Crystal & Symmetry & Theory & Unit cell volume [Å³] & Number of atoms in the cell \\
\hline
Zr$_3$Pd$_4$Bi$_3$As & I222 & r²SCAN & 512.1 & 22 \\